Simulation summary

Q: What does r2SCAN+rVV10 with HSE06 band edges give for P42/mnm GeO2(110) on I-42d CdSiAs2(101)?
A: The hole barrier from GeO$_2$ into CdSiAs$_2$ is -3.18 eV and the electron barrier from CdSiAs$_2$ into GeO$_2$ is -0.88 eV.